First-principles data

Q: What does DFT-r2SCAN give for tetragonal ZnAu<sub>4</sub>PdMg<sub>2</sub> (P4/mmm, #123)?
A: The bulk elastic modulus is 122 GPa.

Q: What does DFT-r2SCAN give for Mg6SbPN2 (Fm-3m)?
A: The bulk elastic modulus is 92 GPa.

Q: What does DFT-PBEsol give for tetragonal LaPtGe<sub>2</sub>Al (I4mm, #107)?
A: The bulk elastic modulus is 107 GPa.

Task: estimate the DFT-r2SCAN result for tetragonal Pd<sub>3</sub>SrAs (P4/nmm, #129).
Answer: bulk elastic modulus 99 GPa

Q: What does r2SCAN+rVV10 give for L21 AlNbRu<sub>2</sub>?
A: The bulk elastic modulus is 254 GPa.

Q: What does r2SCAN+rVV10 give for monoclinic ordered MnTe<sub>1.5</sub>Se<sub>0.5</sub> (Pm, #6)?
A: The bulk elastic modulus is 36 GPa.

Q: What does DFT-r2SCAN give for tetragonal Pd<sub>3</sub>Zr<sub>2</sub>Mg (P4/mmm, #123)?
A: The bulk elastic modulus is 117 GPa.

Task: estimate the DFT-r2SCAN result for trigonal BiCa<sub>4</sub>Sb<sub>3</sub> (P3m1, #156).
Answer: bulk elastic modulus 38 GPa